With r²SCAN+rVV10, we obtain for C$_{20}$H$_{24}$CdCl$_{2}$N$_{8}$ (#2) an electron occupation of the 1s subshell per hydrogen atom of 0.6, a barycentre of the filled part of the H 1s band referenced to the valence band edge E$_{v}$ of -6.72 eV, an electron occupation of the 3p subshell per chlorine atom of 5.7 and a barycentre of the filled part of the Cl 3p band referenced to the valence band edge E$_{v}$ of -1.93 eV.
Calculations on La$_{11}$Zn$_{4}$Al$_{9}$ (#65) with DFT (r2SCAN) yield an electron occupation of the 5d subshell per lanthanum atom of 2.4, a lanthanum 5d band centre (filled states only, Fermi level at zero) of -1.83 eV, an electron occupation of the 4f subshell per lanthanum atom of 0.2, a lanthanum 4f band centre (filled states only, Fermi level at zero) of -1.09 eV, an electron occupation of the 3d subshell per zinc atom of 9.9 and a zinc 3d band centre (filled states only, Fermi level at zero) of -7.48 eV.